Simulation summary

Calculations on a two-dimensional (2D) nanosheet of SnHgSe2 [R3m] (1 layer) with SevenNet-0+D3(BJ) (machine-learned potential) yield a cleaving energy of 0.4 J m⁻².